Computed values

PET-OMAD-S (machine-learned potential) predicts that Ge2Si (space group I4_1/amd) ((001) biaxial strain, ε = +3%) has an average volume per atom of 22.4 A^3/atom.